Calculated properties

the sodium chromium vanadium selenide Na₃CrV₂Se₆ (space group No. 12) was studied in r2SCAN, where its unit cell volume (Z = 2) equals 501.4 Å³.
Within HSE06, intermetallic Rh₄CuNiAl₆ (space group No. 12) is found to have a unit cell volume (24 atoms) of 311.5 Å³.
Sc5CO4 (space group I4/m) was studied in r2SCAN, where its unit cell volume equals 226.6 Å³ and its number of atoms in the cell equals 20.
Within r2SCAN+rVV10, the tin ruthenium molybdenum selenide SnRu₆Mo₁₂Se₂₄ (space group No. 2) is found to have a unit cell volume of 908.2 Å³ and a number of formula units Z of 1.
Within PBEsol, the lithium zinc aluminum oxide LiZn₂AlO₄ (space group No. 121) is found to have a unit cell volume of 175.2 Å³ and a number of atoms in the cell of 16.
Within r2SCAN, intermetallic MgTl₂Bi (space group No. 123) is found to have a unit cell volume of 114.8 Å³ and a number of atoms in the cell of 4.
the zirconium niobium carbide ZrNbC₂ (space group No. 166) was studied in SevenNet-l3i5 (machine-learned potential), where its unit cell volume (hexagonal axes, Z = 3) equals 146.6 Å³.
the magnesium manganese sulfide MgMnS₂ (space group No. 115) was studied in r2SCAN, where its unit cell volume equals 88.16 Å³ and its number of formula units Z equals 1.
Within GAM, In₂CN₂O₂ (space group No. 194) is found to have a unit cell volume (14 atoms) of 184.7 Å³.
Within r2SCAN, intermetallic Li₂BaBi₂ (space group No. 139) is found to have a unit cell volume (Z = 2) of 292.2 Å³.
TiNbMoSi5 (space group P4/mmm) was studied in r2SCAN, where its unit cell volume (Z = 1) equals 115.0 Å³.
Within r2SCAN, the tantalum molybdenum arsenide TaMoAs₂ (space group No. 187) is found to have a unit cell volume of 67.00 Å³ and a number of atoms in the cell of 4.
Within r2SCAN, intermetallic Ba₃Ga₂Al₃ (space group No. 194) is found to have a unit cell volume (16 atoms) of 450.2 Å³.
the lithium selenide LiSe (space group No. 194) was studied in MS1, where its unit cell volume (8 atoms) equals 156.5 Å³ and its volume per atom equals 19.57 Å³.
the strontium ruthenium silicide SrRuSi₃ (space group No. 107) was studied in PBE, where its unit cell volume equals 183.8 Å³, its number of atoms in the cell equals 10 and its volume per atom equals 18.38 Å³.
the strontium calcium bismuth sulfide Sr₂Ca₂Bi₂S (space group No. 139) was studied in HSE06, where its unit cell volume equals 476.2 Å³ and its number of formula units Z equals 2.